{"formula": "AgSbTe", "sg": "Pnma", "xc": "r2SCAN+rVV10", "unit cell volume (Z = 4) [Å³]": 391.2}
{"formula": "Pb5SSe2Te2", "sg": "R3m", "xc": "PET-OMAD-S (machine-learned potential)", "unit cell volume (hexagonal axes) [Å³]": 893.1, "number of formula units Z": 3}
{"formula": "CuS2Br6", "sg": "P-1", "xc": "rev-vdW-DF2", "unit cell volume (Z = 1) [Å³]": 244.1}
{"formula": "NaErPoTe", "sg": "R-3m", "xc": "GGA-PBEsol", "remark": "not the ground state", "unit cell volume (hexagonal axes) [Å³]": 760.7, "number of formula units Z": 6}